Simulation summary

[r2SCAN with HSE06 band edges] anticotunnite Li₂O, carbon substitutional on oxygen, in the growth that favours it most (remark: further charges may be stable): formation energy with Fermi level at valence band top (charge -2) = 12.33 eV
[r2SCAN with HSE06 band edges] MgB2C2 (Cmce), Si on B's site, site 8e at 0.25 0.09 0.25, in the growth that favours it most (remark: further charges may be stable): formation energy with Fermi level at valence band top (charge +1) = 0.88 eV, formation energy with Fermi level at valence band top (charge -1) = 5.08 eV
[r2SCAN with HSE06 band edges] CsOH·2H₂O (Pca2₁), potassium substitutional on cesium, site 4a at 0.15 0.4 0.39, in the growth that favours it most: formation energy with Fermi level at valence band top (charge +1) = -1.57 eV, formation energy with Fermi level at valence band top (charge 0) = 0.24 eV
[r2SCAN+rVV10 with HSE06 band edges] AgYTe₂ (P-42₁m), native yttrium interstitial, in the growth that favours it most (remark: further charges may be stable): formation energy with Fermi level at valence band top (charge +3) = 0.58 eV, formation energy with Fermi level at valence band top (charge +2) = 1.45 eV, formation energy with Fermi level at valence band top (charge +1) = 2.65 eV
[r2SCAN with HSE06 band edges] SrY2O4 (Fd-3m), N on O's site, in the growth that favours it most: formation energy with Fermi level at valence band top (charge +2) = -0.23 eV, formation energy with Fermi level at valence band top (charge +1) = 0.78 eV, formation energy with Fermi level at valence band top (charge 0) = 2.20 eV, formation energy with Fermi level at valence band top (charge -1) = 4.46 eV
[r2SCAN+rVV10 with HSE06 band edges] Zn₂HgTe₃ (Cc), hydrogen interstitial, in the growth that favours it most: formation energy with Fermi level at valence band top (charge +1) = 1.10 eV, formation energy with Fermi level at valence band top (charge -1) = 3.18 eV
[r2SCAN with HSE06 band edges] Ag₂SiSe₃ (P2₁/c), phosphorus substitutional on silicon, in the growth that favours it most (remark: further charges may be stable): formation energy with Fermi level at valence band top (charge +1) = -0.09 eV, formation energy with Fermi level at valence band top (charge -1) = 1.70 eV
[r2SCAN+rVV10 with HSE06 band edges] SnGeS₃ (P2₁/c), praseodymium substitutional on tin, in the growth that favours it most (remark: further charges may be stable): formation energy with Fermi level at valence band top (charge +1) = -0.21 eV, formation energy with Fermi level at valence band top (charge 0) = 1.24 eV, formation energy with Fermi level at valence band top (charge -1) = 2.11 eV, formation energy with Fermi level at valence band top (charge -2) = 3.35 eV
[r2SCAN with HSE06 band edges] AlInO₃ (P6₃/mmc), native aluminum interstitial, in the growth that favours it most (remark: further charges may be stable): formation energy with Fermi level at valence band top (charge +3) = -2.87 eV, formation energy with Fermi level at valence band top (charge +2) = -0.20 eV, formation energy with Fermi level at valence band top (charge +1) = 2.84 eV, formation energy with Fermi level at valence band top (charge 0) = 6.86 eV
[r2SCAN+rVV10 with HSE06 band edges] TaAg₃S₄ (P-43m), nitrogen substitutional on sulfur, in the growth that favours it most (remark: further charges may be stable): formation energy with Fermi level at valence band top (charge +1) = 3.50 eV, formation energy with Fermi level at valence band top (charge -1) = 4.23 eV
[r2SCAN with HSE06 band edges] Cu2HgSiTe2S2 (C2), Mg on Cu's site, in the growth that favours it most: formation energy with Fermi level at valence band top (charge +1) = 0.32 eV, formation energy with Fermi level at valence band top (charge 0) = 1.32 eV, formation energy with Fermi level at valence band top (charge -1) = 2.98 eV
[r2SCAN with HSE06 band edges] Al₃GaP₄ (P-43m), native aluminum interstitial, in the growth that favours it most (remark: further charges may be stable): formation energy with Fermi level at valence band top (charge +3) = -0.14 eV, formation energy with Fermi level at valence band top (charge +2) = 0.93 eV